First-principles data

1. tetragonal InGeWO6 in P42nm, tetragonal: r2SCAN+U cell volume V (18 atoms) 199.1 Å³
2. tetragonal MgAl2Se4 in I-42m, tetragonal: MACE-MPA-0+D3(BJ) (machine-learned potential) conventional cell volume (14 atoms) 342.3 Å³